Simulation summary

compound & symmetry & system & method & result \\
\hline
Y8CoZn2 intermetallic & C2/m, no. 12 & - & r²SCAN & elastic constant (C46) 2.7 GPa \\
Ba7Cl2F12 & P-6, no. 174 & at T = 300 K & r²SCAN & lattice thermal conductivity 1.1 W/(m K); isotopically pure lattice thermal conductivity 1.1 W/(m K); lattice thermal conductivity in 100 nm grains 0.94 W/(m K); lattice thermal diffusivity 0.55 mm²/s; isochoric heat capacity 1.99 MJ/(m³ K); heat capacity weighted anharmonic linewidth percent of frequency 5.2 \\
CaZr2TeO8 & Cmmm, no. 65 & substitutional nickel impurity at the zirconium site (Ni_{Zr}) & DD-RSH-CAM & transition level above valence band (-1/-2) 2.32 eV; transition level below conduction band (-1/-2) 3.14 eV; transition level above valence band (-2/-4) 4.35 eV; transition level below conduction band (-2/-4) 1.11 eV \\
ordered ScSb0.2As0.8 & I4/m, no. 87 & - & r²SCAN & absorption of a small sphere in water (400 to 700 nm) 12 μm²/μm³; absorption of a small sphere in water (700 to 1350 nm) 4.0 μm²/μm³ \\